DFT results

MnAl2O5 (C2/c); DFT-HSE06; calculated minimum vertical gap between the valence and conduction bands: 3.17 eV
CoRh2Zn (Fm-3m, No. 225); OFR2; net magnetic moment μ: 0.94 Bohr magnetons per atom
La3Pt2 (R-3m, No. 166); r2SCAN+rVV10; real dielectric function ε1(633 nm): -9.0; imaginary part of the dielectric constant at a wavelength of 633 nm: 14
hexagonal GST-147; vdW-DF-cx; net magnetic moment μ: 0.00 Bohr magnetons per atom
zircon-type dysprosium arsenate(100) surface; DFT-r2SCAN; surface energy σ: 0.73 J m⁻²
CoPtSe4 (P2/m, No. 10); rVV10; enthalpy of formation: -0.31 eV per atom
MgZnAl (Pnma, No. 62); DFT-r2SCAN; width of the energy range where the principal components of Re ε differ in sign: 0.00 eV; average interband ε₂ between 800 and 2500 nm: 60
Sr7Ag3 (P63mc); DFT (LDA); DOS near EF (about ±0.4 eV): 0.877 states/eV per atom
YHSe2, neutral vacant Y site (Va_Y) in a sheet, supercell of 32 atoms; DFT (LDA); net spin magnetization integrated over the cell: 1 μ_B; maximum spin magnetic moment on a single atom: 0.134 μ_B
Ti12ZnGa3 (P4/mmm); DFT-r2SCAN; lattice parameter a: 4.007 Å; unit-cell parameter c: 16.00 Å
Cs3Pu3SbS8 (R-3m, No. 166); r2SCAN+rVV10; μ0M: 0.35 T; electron spin polarisation at εF: 100 %
Ca2PtIn (P4/mmm, No. 123); DFT-r2SCAN; reflectivity at 450 nm: 45 %; reflectivity at 550 nm: 66 %; reflectivity at 633 nm: 75 %; reflectivity at 650 nm: 76 %
CrVI4 (P-1, No. 2); r2SCAN+U+rVV10; hole mass 7° off [101]: 0.86 m₀; hole mass 9° off [10−1]: 13 m₀
MnPt3O8 (R-3m, No. 166); HSE06+BSE; Eb (lowest direct exciton): 0.529 eV; photon energy of the first optically allowed exciton resonance: 2.223 eV
zirconium germanate (ZrGeO4) (I-4m2, No. 119); DFT-PBEsol; enthalpy of formation: -2.50 eV per atom
MgSe0.4375S0.5625/CdSe0.0625S0.9375, strained to InP (110); HSE06 + SOC; conduction band offset Ec(CdS0.9375Se0.0625) − Ec(MgS0.5625Se0.4375): -1.219 eV; valence band offset Ev(MgS0.5625Se0.4375) − Ev(CdS0.9375Se0.0625): -0.419 eV; calculated energy gap of MgSe0.4375S0.5625: 3.666 eV; calculated energy gap of CdSe0.0625S0.9375: 2.028 eV
InAlP2 (I-42d), +1.5% biaxial strain in the (001) plane; PET-OMat-S (machine-learned potential); cell volume per atom: 23.7 A^3/atom
K3GdF6 (P21/c); DFT-r2SCAN; valence-band separation Ev1 − Ev2 within the VBM spin channel: 0.00 eV; splitting between the highest spin-up and highest spin-down valence states: 0.84 eV
YMg14Al (Amm2, No. 38); DFT-r2SCAN; stiffness coefficient c11: 83.9 GPa; stiffness coefficient c12: 17.0 GPa; stiffness coefficient c13: 22.2 GPa; stiffness coefficient c22: 82.6 GPa; stiffness coefficient c23: 30.3 GPa; stiffness coefficient c33: 70.8 GPa
Fe2CuCo2NiCdGa (Pmm2, No. 25), 3/3 SL; DFT-PBEsol; net magnetic moment μ: 1.02 Bohr magnetons per atom
hexagonal close-packed vanadium; PET-OMat-S (machine-learned potential); E − E_bcc: 241.6 meV per atom
Cs4TlBi3 (Pmm2, No. 25); r2SCAN+rVV10; elongation of the equilibrium crystal habit: 1; degree of flatness of the equilibrium particle shape: 1.786; percentage of total facet area from the dominant form in the equilibrium morphology: 43 %; average surface energy of the equilibrium crystal shape: 0.23 J m⁻²; 5 nm particle formation energy: -0.359 eV per atom; Wulff crystal sphericity: 0.87
Fe6Ge2B (P-62m, No. 189); Meep, on r2SCAN; WGP ER (λ = 365 nm): 27.5 dB; WGP transmittance at 365 nm: 66 %
NaNpO2(OH)2 (P212121); DFT-r2SCAN; magnitude of the Np spin magnetic moment with spin-orbit coupling: 1.50 μ_B; net spin magnetic moment including spin–orbit interaction: 1.87 μB per formula unit